When Rb$_2$SnSi$_2$O$_7$ in R$\bar{3}$m is calculated with PBE, the volume of the unit cell (hexagonal axes) is 537.1 Å³ and the number of atoms in the cell is 36.
We ran r2SCAN on disilicon dinitride oxide in Imm2 and found that its volume of the unit cell (10 atoms) is 119.6 Å³.
When Ta$_2$ZnGa$_3$ in R$\bar{3}$m is calculated with PBEsol, the volume of the unit cell (hexagonal axes, Z = 3) is 267.1 Å³.
We ran PBEsol on TiTa$_3$Co$_8$ in P$\bar{4}$m2 and found that its volume of the unit cell is 146.0 Å³, its number of atoms in the cell is 12 and its volume per atom is 12.17 Å³.